Calculations on Ca4AsCl5 (space group C2/m) with r2SCAN+rVV10 yield a formation energy per atom of -2.47 eV/atom.
Calculations on a neutral oxygen vacancy in ferroelectric KH2PO4 (Wyckoff position 16b (0.03, 0.39, 0.12), in the O-rich limit) with r2SCAN meta-GGA yield an unrelaxed defect formation energy of 6.08 eV and a ΔM_tot of 0.0 μB.
Calculations on holes in ordered SrHf0.25Ti0.75O3 (space group Cmmm) with r2SCAN + SOC yield a maximum power factor divided by relaxation time at 300 K of 26 ×10¹⁰ W/(m K² s), a maximum power factor divided by relaxation time at 600 K of 53 ×10¹⁰ W/(m K² s) and a maximum power factor divided by relaxation time at 900 K of 70 ×10¹⁰ W/(m K² s).
With r2SCAN meta-GGA, we obtain for Na6CuF8 (space group I4/mmm) an electron effective mass m_n* (density of states) of 10 m₀, a N_c at 300 K of 8.2e+20 per cm³, an energy difference from the first conduction band to the next with the same spin of 3.08 eV, an energy separation to the opposite-spin conduction band minimum of 2.95 eV, a hole eff. mass of 30 m₀ and a m*_DOS,h of 12 m₀.
Calculations on Mn2Ge3O8 (space group C2/m) with r2SCAN+U yield a K_0 of 165 GPa.
With r2SCAN meta-GGA, we obtain for Ba2GeO4 (space group P2_1/c) a formation energy per atom of -2.76 eV/atom.
With r2SCAN+U, we obtain for BaMn2Fe4O11 (barium manganese iron oxide) (space group Cc) a principal EFG component V_zz at the Ba site of -6.82 ×10²¹ V/m², an asymmetry parameter of the electric field gradient at Ba of 0.05, a magnitude of the Ba quadrupole coupling constant of 38.9 MHz and a highest zero-field quadrupole resonance frequency of the Ba nuclei of 19.5 MHz.
With PBEsol+DMFT at 600 K with a fixed double counting, we obtain for Fe2PdSe3 (iron palladium selenide) (space group Cmme) (double counting: fixed, kelvin: 600) a minimum of the magnetic-ion character at the VBM and at the CBM (DMFT, 0 if gapless or if the gap is set by a wide band) of 0.00 %.
Calculations on Sr2Ca4Bi3F2 (space group I4/mmm) with r2SCAN+rVV10 yield a magnitude of the Ca quadrupole coupling constant of 1.93 MHz, a highest zero-field quadrupole resonance frequency of the Ca nuclei of 0.414 MHz, a principal EFG component V_zz at the F site of -2.59 ×10²¹ V/m² and an asymmetry parameter of the electric field gradient at F of 0.00.
With r2SCAN meta-GGA, we obtain for Na3Ag3As2 (sodium silver arsenide) (space group R-3m) a m_e* of 0.20 m₀.
With r2SCAN meta-GGA, we obtain for Mg5NbIr6 intermetallic (space group Immm) a reflectivity (450 nm) of 52 %, a reflectivity (550 nm) of 54 %, a reflectivity (633 nm) of 55 % and a reflectivity (650 nm) of 54 %.
Calculations on SrBiVO5 (strontium bismuth vanadium oxide) (space group P-1) with r2SCAN meta-GGA yield a C24 of 2.9 GPa, a C25 of 13.2 GPa, a C26 of -3.4 GPa, a C34 of -6.0 GPa, a C35 of -16.2 GPa and a C36 of 17.9 GPa.
With r2SCAN meta-GGA, we obtain for ordered Ag2Ga2.5Al0.5 (space group P2/m) a partial DOS of Ag 4d states at E_F per eV and Ag atom of 0.056, a partial DOS of Ga 4s states at E_F per eV and Ga atom of 0.093, a partial DOS of Ga 4p states at E_F per eV and Ga atom of 0.30 and a partial DOS of Al 3p states at E_F per eV and Al atom of 0.17.
With SOGGA, we obtain for Zr4AlN5 (space group R-3m) a calculated bandgap of 0.00 eV.
With r2SCAN+rVV10, we obtain for LuKGeSe3 (space group P2_1/m) a magnitude of the Lu quadrupole coupling constant of 82.3 MHz, a highest zero-field quadrupole resonance frequency of the Lu nuclei of 16.9 MHz, a principal EFG component V_zz at the Ge site of -7.58 ×10²¹ V/m², an asymmetry parameter of the electric field gradient at Ge of 0.36, a magnitude of the Ge quadrupole coupling constant of 35.9 MHz and a highest zero-field quadrupole resonance frequency of the Ge nuclei of 5.92 MHz.
Calculations on RbCr3O8 (rubidium chromium oxide) (space group C2/m) with r2SCAN+U yield a magnetic moment per atom of 0.00 Bohr magnetons per atom.